Within r2SCAN0, Ba26TmO26N (space group Imm2) is found to have a cell volume V of 2239 Å³ and a number of formula units Z of 2. beta-CsCl was studied in PET-MAD-S 1.6 (machine-learned potential), where its cell volume V (Z = 4) equals 341.2 Å³. Hf2CN (space group P4/mmm) was studied in GGA-PBEsol, where its cell volume V equals 47.27 Å³ and its number of formula units Z equals 1. In (space group Fm-3m) was studied in PW91, where its cell volume V equals 110.1 Å³ and its number of atoms in the cell equals 4. Mg2Pb3S3Se2 (space group R-3m) was studied in HISS, where its cell volume V (hexagonal axes, Z = 3) equals 716.3 Å³. LiPtF6 (space group R-3) was studied in vdW-DF-cx, where its cell volume V (hexagonal axes) equals 294.4 Å³ and its number of formula units Z equals 3. TiWO5 (space group Amm2) was studied in PET-OMAD-S (machine-learned potential), where its cell volume V (14 atoms) equals 180.6 Å³. Fe6O (space group P-31m) was studied in r2SCAN-L, where its cell volume V (7 atoms) equals 80.42 Å³. TaSnS2Se2 (space group P3m1) was studied in rev-vdW-DF2, where its cell volume V equals 134.9 Å³ and its number of formula units Z equals 1. MoFe2Pt3 (space group P4/mmm) was studied in r²SCAN, where its cell volume V equals 86.04 Å³, its number of formula units Z equals 1 and its volume per atom equals 14.34 Å³. Within HSE06+D3, CS2 (space group P42/mnm) is found to have a cell volume V of 186.2 Å³ and a number of formula units Z of 2. Within GGA-PBEsol, Hf2Ni3Si4 (space group P-3m1) is found to have a cell volume V (9 atoms) of 134.8 Å³ and a volume per atom of 14.98 Å³. In4AsPSb2 (space group I-4) was studied in HSE, where its cell volume V equals 492.8 Å³, its number of formula units Z equals 2 and its volume per atom equals 30.80 Å³. SnGe3C (space group Cm) was studied in GGA-PBEsol, where its cell volume V equals 394.9 Å³, its number of atoms in the cell equals 20 and its volume per atom equals 19.75 Å³. Within r2SCAN+rVV10, Sr2PrPaBi4 (space group P2/m) is found to have a cell volume V of 285.8 Å³, a number of formula units Z of 1 and a volume per atom of 35.73 Å³. Within revPBE, CaZnOS (space group P63mc) is found to have a cell volume V (Z = 2) of 146.0 Å³.